Formula  Symmetry  System  Method  Result
PdCl2  Pa-3  -  PBEsol+DMFT  largest lasting moment of a d shell in the paramagnet 0.326 μB; largest instantaneous moment of a d shell 1.093 μB; mass enhancement of the quasiparticles 1.505
Mg2Ni2Al  Immm  +4.5% shear strain between [001] and [100]  PBEsol+DMFT  largest lasting moment of a d shell in the paramagnet 0.028 μB; largest instantaneous moment of a d shell 0.893 μB; mass enhancement of the quasiparticles 1.127
Sr3Ru2O7  I4/mmm  +1.8% shear strain between [110] and [001]  PBEsol+DMFT  largest lasting moment of a d shell in the paramagnet 1.190 μB; largest instantaneous moment of a d shell 1.833 μB; mass enhancement of the quasiparticles 2.564
VPtSe3Te  Cm  -  PBEsol+DMFT  largest lasting moment of a d shell in the paramagnet 1.219 μB; largest instantaneous moment of a d shell 2.034 μB